Computed values

monoclinic Cd2Sn2BiP3 (space group C2) by r2SCAN+rVV10 => heat of formation -0.07 eV atom⁻¹
orthorhombic VOCl (space group Pmmn) by r2SCAN+U+rVV10 => heat of formation -2.10 eV atom⁻¹; vs experiment: formation enthalpy -600 kJ/mol (298.15 K)
orthorhombic Cu2PSe4F (space group P21212) by r2SCAN+rVV10 => heat of formation -0.53 eV atom⁻¹
monoclinic C5H5NCl2 (space group P21/m) by r2SCAN+rVV10 => heat of formation -0.19 eV atom⁻¹
orthorhombic LiSr4CuNi2N4 (space group Cmmm), non-spin-polarized by r²SCAN => heat of formation -0.56 eV atom⁻¹
cubic Sc6ZrSe8 (space group Fm-3m) by r²SCAN => heat of formation -1.83 eV atom⁻¹
tetragonal Sr2Ir2GaSi (space group P4mm) by HSE06 (remark: doubtful: it includes the strain energy of another functional's geometry) => heat of formation -0.72 eV atom⁻¹
orthorhombic AuAg3 (space group Pmm2) by LDA => heat of formation -0.03 eV atom⁻¹
cubic LiFe2V3O8 (space group P4332) by r2SCAN+U => heat of formation -2.24 eV atom⁻¹
monoclinic Na3SmY2S6 (space group C2/m) by r²SCAN => heat of formation -2.13 eV atom⁻¹
trigonal TiSn3SSe7 (space group P3m1) by LDA => heat of formation -0.53 eV atom⁻¹
tetragonal Ca2HfO4 (space group I4/mmm) by SevenNet-0 (machine-learned potential) => heat of formation -3.18 eV atom⁻¹
La2RhSn8 (space group P4/mmm) by r²SCAN => heat of formation -0.49 eV atom⁻¹
monoclinic Cs2TlPaS4 (space group P2/m) by r2SCAN+rVV10 => heat of formation -1.49 eV atom⁻¹
hexagonal V3AuC2 (space group P63/mmc) by r²SCAN => heat of formation -0.48 eV atom⁻¹
tetragonal CuMg30NiO32 (space group P4/mmm) by r2SCAN+U => heat of formation -2.91 eV atom⁻¹
monoclinic Ag2ZnSiO4 (space group Pc) by r2SCAN+rVV10 => heat of formation -1.63 eV atom⁻¹
monoclinic C12H10O12Pb3 (space group C2/c) by r2SCAN+rVV10 => heat of formation -0.81 eV atom⁻¹
rhombohedral ordered AlP0.75As0.25 (space group R3m) by r²SCAN => heat of formation -0.71 eV atom⁻¹
trigonal KZnCrCl6 (space group P-31c) by r2SCAN+U+rVV10 => heat of formation -1.58 eV atom⁻¹
orthorhombic HfGeS4 (space group Cmc21) by r2SCAN+rVV10 => heat of formation -1.02 eV atom⁻¹
tetragonal AlCu3 (space group P4/mmm) by PBEsol => heat of formation -0.19 eV atom⁻¹; vs experiment: AlCu3 (phase not stated): formation enthalpy -16.8 kcal/mol (298 K)
trigonal TaHfMoS6 (space group P3m1) by PBEsol (remark: doubtful: it includes the strain energy of another functional's geometry) => heat of formation -1.17 eV atom⁻¹
cubic SnS2 (space group Fd-3m) by PET-OMat-S (machine-learned potential) => heat of formation -0.38 eV atom⁻¹; vs experiment: SnS2 (hexagonal, P-3m1): formation enthalpy -153.6 kJ/mol, or -0.5307 eV/atom (298.15 K)